Simulation summary

Within r²SCAN, Cu2Ni2Zn4SiGe (P2/m) is found to have a unit cell volume of 135.7 Å³, a number of formula units Z of 1 and a volume per atom of 13.57 Å³.
Within r²SCAN, spinel Ni2GeO4 is found to have a unit cell volume (Z = 8) of 556.1 Å³.
LuNi (Pnma) was studied in r²SCAN, where its unit cell volume equals 147.4 Å³ and its number of atoms in the cell equals 8.
Ca3AuSn2 (P4/mmm, no. 123) was studied in r²SCAN, where its unit cell volume (6 atoms) equals 158.8 Å³.
Within vdW-DF-cx, Pb5S2I6 (C2/m, no. 12) is found to have a unit cell volume (26 atoms) of 907.9 Å³.
Within r²SCAN, SrCaZn2F8 (I-4, no. 82) is found to have a unit cell volume of 324.0 Å³, a number of formula units Z of 2 and a volume per atom of 13.50 Å³.
Within GGA-PBEsol, LuSc3In4 (I4/mmm, no. 139) is found to have a unit cell volume (Z = 2) of 354.6 Å³ and a volume per atom of 22.16 Å³.
Within PET-OMAD-S (machine-learned potential), Sc2NbSb (Ama2, no. 40) is found to have a unit cell volume (16 atoms) of 321.4 Å³ and a volume per atom of 20.09 Å³.